DFT results

## LaRhTe (R3m)
r2SCAN results
density ρ: 8.15 g/cm3
ΔE vs. competing phases: 25 meV atom⁻¹
cohesive energy: 5.15 eV atom⁻¹

## H6LiNiRb2 (P-3m1, No. 164)
r2SCAN results
density ρ: 2.83 g/cm3
ΔE vs. competing phases: 22 meV atom⁻¹
cohesive energy: 2.45 eV atom⁻¹
N(EF): 0.22 per eV per atom